First-principles data

At the HSE06 with spin–orbit coupling level, a ZnxCd1−xSe (x = 0.6875)/HgxCd1−xS (x = 0.3125) heterostructure, (001) orientation, at the in-plane lattice constant of InP shows a ΔEc (Hg0.3125Cd0.6875S relative to Zn0.6875Cd0.3125Se) of -0.699 eV, a ΔEv (Zn0.6875Cd0.3125Se relative to Hg0.3125Cd0.6875S) of 0.350 eV, a calculated Eg(Zn0.6875Cd0.3125Se) of 1.822 eV and a calculated Eg(Hg0.3125Cd0.6875S) of 1.474 eV.

At the Hartree-Fock level, NaSbSe2 (R-3m) (+0.75% biaxial strain in the (11-20) plane) shows an elastic strain energy of 0.752 meV per atom and a mean in-plane stress σ∥ (positive = tensile) of 0.578 GPa.

According to PBEsol+U, SrAgSn3 (I4mm) has an average DOS within approximately ±0.2 eV of the Fermi level of 0.301 states/eV per atom.

At the PBE0 level, Sn replacing Al (SnAl) in corundum (aluminium oxide) shows a metastable (0/+1) thermodynamic transition level above the valence band edge of 6.34 eV and a metastable acceptor ionization energy (-1/0) of 6.09 eV.

According to r2SCAN meta-GGA, SrPd4Al (P4/mmm) has an atomic volume of 17 Å3/atom.

According to r2SCAN with HSE06 band edges, an O interstitial (O_i) in A-type yttrium(III) oxide has a (0/+2) thermodynamic transition level below the conduction band edge of 5.73 eV, a (-2/0) thermodynamic transition level above the valence band edge of 2.59 eV and a (-2/0) thermodynamic transition level below the conduction band edge of 3.16 eV.

According to DFT (PBEsol), pyrite-type MgSe2 (Pa-3) has a lowest zone-centre optic mode frequency (negative when imaginary) of 71.04 cm-1, a directionally averaged lattice thermal conductivity κL at 300 K of 5.674 W/mK and an average lattice thermal conductivity of the isotopically pure crystal at 300 K of 6.092 W/mK.

According to PET-MAD, by classical dynamics at 300 K, LaRuGe (P4/nmm) (temperature: 1200) has a linear thermal expansion coefficient at 300 K from molecular dynamics with a universal interatomic potential of 8.0 10⁻⁶/K.

At the r2SCAN meta-GGA level, V12IrGe3 (Pmmm) shows a ΔHf of -0.4 eV per atom.

At the r2SCAN meta-GGA level, LaYMgO4 (P21/c) shows a mass density of 5.30 g/cm^3, an energy above the convex hull of competing phases of 108 meV per atom and a cohesive energy (E_coh) of 6.46 eV per atom.

According to r2SCAN meta-GGA, Zr12Ti3MnRu8O4 (R-3m) has a mass density of 8.07 g/cm^3, an energy above the convex hull of competing phases of 46 meV per atom, a cohesive energy (E_coh) of 6.50 eV per atom and a density of states at the Fermi energy of 0.59 per eV per atom.

According to r2SCAN meta-GGA, NbVRu (P4/nmm) has a magnitude of CQ(V) of 1.12 MHz, a maximum vanadium nuclear quadrupole resonance (NQR) frequency of 0.239 MHz, a Vzz(Ru) of 0.10 ×10²¹ V/m², an asymmetry parameter η of the Ru EFG tensor of 0.00, a magnitude of CQ(Ru) of 1.12 MHz and a maximum ruthenium nuclear quadrupole resonance (NQR) frequency of 0.336 MHz.